Calculated properties

Crystal & Space group & Case & Functional & Result \\
\hline
MgHgPb2As4 & I-4 & on the lattice of MgHgSn2As4 & PBEsol+D3 & theoretical band gap E_g 0.0 eV \\
Cr5Rh & P4/mmm & - & r2SCAN meta-GGA & EFG tensor eigenvalue V_zz for Rh 0.58 ×10²¹ V/m²; asymmetry parameter of the electric field gradient at Rh 0.00 \\
Sn3GeSe4 & R3m, No. 160 & - & PET-MAD-S 1.6 (machine-learned potential) & lowest zone-centre optic mode frequency (negative when imaginary) 48.51 cm^-1 \\
KSrUBr6 & P-31c, No. 163 & - & r2SCAN+U & Br 4p-band center vs. VBM (occupied states) -3.28 eV \\